Computed values

## hexagonal Fe12 Hf2 P7 (space group P-6)
r2SCAN results
net magnetization: 0.0 μB/atom